When Zn2TiMoN4 in R-3m is calculated with r2SCAN meta-GGA, the unit cell volume (hexagonal axes, 48 atoms) is 505.0 Å³.